Computed values

- Cs₂CuI₂Cl₄ (I4/mmm, #139): r2SCAN+rVV10 EFG tensor eigenvalue Vzz for Cl 13.4 ×10²¹ V/m², ηQ(Cl) 0.28, unsigned quadrupole coupling constant (QCC) of Cl 26.5 MHz, highest nuclear quadrupole resonance frequency of chlorine 13.4 MHz
- BaSr₇Cu₃Co₅O₂₄ (Cm, #8): r2SCAN+U density of states at the Fermi level 0.46 per eV per atom
- GaAl₂N₃ (Cm, #8): r2SCAN dimensionless Fröhlich coupling strength for electrons 0.627, conduction-band polaron binding energy 66 meV, effective mass of the electron polaron 0.31 mₑ, Frohlich coupling strength for holes 1.79, binding energy of the hole polaron 191 meV, hole effective mass including the polaron correction 3.0 mₑ
- (001)-oriented In₂GeS₄ surface (Pnma, #62), terminated by S over S, from the bulk band edges: r2SCAN surface ionization potential (IP) 5.9 eV
- Cu₅₈.₆Zr₄₁.₄ amorphous alloy (at.%): r2SCAN (remark: a learned potential made the glass; this method failed its lab check) thermal conductivity κ at 600 K 9.44 W m⁻¹ K⁻¹
- TiRhIrGe (I4̄m2, #119): r2SCAN unscreened Drude plasma frequency ħω_p 2.66 eV, minimum principal-axis bare plasma energy ħω_p,min 1.84 eV, lowest plasmon frequency 16.68 eV, absorptance averaged over the solar spectrum in the opaque limit 46 %, luminous transmittance of a 10 nm thick film 17 %, width of the energy range where the principal components of Re ε differ in sign 0.00 eV
- Ba₆SrMg₅ (Immm, #71): r2SCAN intraband plasma frequency 1.91 eV, rms Fermi velocity ⟨v_F²⟩^(1/2) 2.57 ×10⁵ m/s, figure of merit ρ0λ 37.5 ×10⁻¹⁶ Ω m², lowest plasma frequency ωp 1.57 eV, maximum plasma frequency 2.30 eV, ρλ product along the best axis 26.6 ×10⁻¹⁶ Ω m²
- YTiZn4 (F-43m): r2SCAN magnetic moment at the Y site 0.28 μ_B, magnetic moment at the Ti site 1.60 μ_B